Computed values

HfO₂ (hafnium oxide), Siᵢ migration, monoclinic, q = +4 | RPA+ on r²SCAN's orbitals (remark: this method missed its lab check) | (1 0 0) in-plane migration barrier 2.56 eV